{"compound": "Ti2FePdBi2", "space_group": "I-42d", "method": "r2SCAN", "shortest Ti–Fe distance [Å]": 2.64, "shortest Fe–Bi distance [Å]": 2.65, "shortest Pd–Bi distance [Å]": 2.73}
{"compound": "CuCoRhS4", "space_group": "P4_122", "method": "r2SCAN", "shortest Co–S distance [Å]": 2.25, "shortest Cu–S distance [Å]": 2.26, "shortest Rh–S distance [Å]": 2.34}
{"compound": "Ba4Y2Cu5PdO14", "space_group": "Fmmm", "method": "r2SCAN", "shortest Cu–O distance [Å]": 1.86, "shortest Pd–O distance [Å]": 1.98, "shortest Y–O distance [Å]": 2.38, "shortest Ba–O distance [Å]": 2.73}
{"compound": "Na3Mn2PaTe6", "space_group": "C2/m", "method": "r2SCAN+rVV10", "shortest Mn–Te distance [Å]": 2.93, "shortest Pa–Te distance [Å]": 3.01, "shortest Na–Te distance [Å]": 3.15}
{"compound": "Ca4HgBr8", "space_group": "C2/m", "method": "r2SCAN+rVV10", "shortest Ca–Br distance [Å]": 2.87, "shortest Hg–Br distance [Å]": 3.83}
{"compound": "MnPtAl", "space_group": "P6_3/mmc", "method": "r2SCAN", "shortest Pt–Al distance [Å]": 2.50, "shortest Mn–Mn distance [Å]": 2.75}
{"compound": "Rb2KNaO2", "space_group": "Ibam", "method": "r2SCAN", "shortest Na–O distance [Å]": 2.42, "shortest K–O distance [Å]": 2.69, "shortest Rb–O distance [Å]": 2.78}
{"compound": "MgPd12Au3", "space_group": "P4/mmm", "method": "r2SCAN", "shortest Mg–Pd distance [Å]": 2.76, "shortest Pd–Pd distance [Å]": 2.76, "shortest Pd–Au distance [Å]": 2.79}